Ti3NiPd3As4 in Pm; DFT-r2SCAN; ωp 0.84 eV; vF,rms 1.42 ×10⁵ m/s; product of resistivity and mean free path 109 ×10⁻¹⁶ Ω m²; lowest plasma frequency ωp 0.59 eV; maximum plasma energy ħω_p 1.03 eV; product of bulk resistivity and mean free path (ρ0λ) along the optimal axis 72.0 ×10⁻¹⁶ Ω m²
AlNi9V2 in P4/mmm, tetragonal; DFT-r2SCAN; ωp 2.13 eV; vF,rms 1.57 ×10⁵ m/s; product of resistivity and mean free path 20.2 ×10⁻¹⁶ Ω m²; lowest plasma frequency ωp 1.50 eV; maximum plasma energy ħω_p 2.38 eV; product of bulk resistivity and mean free path (ρ0λ) along the optimal axis 15.7 ×10⁻¹⁶ Ω m²
Sb2Ta3Ti3 in R32, rhombohedral; DFT-r2SCAN; ωp 3.48 eV; vF,rms 2.79 ×10⁵ m/s; product of resistivity and mean free path 12.1 ×10⁻¹⁶ Ω m²; lowest plasma frequency ωp 3.45 eV; maximum plasma energy ħω_p 3.55 eV; product of bulk resistivity and mean free path (ρ0λ) along the optimal axis 11.6 ×10⁻¹⁶ Ω m²
Ga2Sc2Te in R-3m, rhombohedral; DFT-r2SCAN; ωp 2.43 eV; vF,rms 5.55 ×10⁵ m/s; product of resistivity and mean free path 47.0 ×10⁻¹⁶ Ω m²; lowest plasma frequency ωp 2.42 eV; maximum plasma energy ħω_p 2.43 eV; product of bulk resistivity and mean free path (ρ0λ) along the optimal axis 46.7 ×10⁻¹⁶ Ω m²